Simulation summary

FrSb(AsO4)2 [P-3, #147] | r²SCAN+SOC | valence-band spin-splitting energy 0.00 meV | linear spin-splitting coefficient for holes 0.00 eV Å | conduction-band spin splitting 0.00 meV | CB spin-splitting coefficient α 0.00 eV Å
Cs2RbSr2Br7 [I4/mmm] | r²SCAN+SOC | valence-band spin-splitting energy 0.00 meV | linear spin-splitting coefficient for holes 0.00 eV Å | conduction-band spin splitting 0.00 meV | CB spin-splitting coefficient α 0.00 eV Å
C8H2O3Cl2 [C2/c, #15] | r²SCAN+SOC | valence-band spin-splitting energy 0.00 meV | linear spin-splitting coefficient for holes 0.00 eV Å | conduction-band spin splitting 0.00 meV | CB spin-splitting coefficient α 0.00 eV Å
BaSrNI [R-3m, #166] | r²SCAN+SOC | valence-band spin-splitting energy 0.00 meV | linear spin-splitting coefficient for holes 0.00 eV Å | conduction-band spin splitting 0.00 meV | CB spin-splitting coefficient α 0.00 eV Å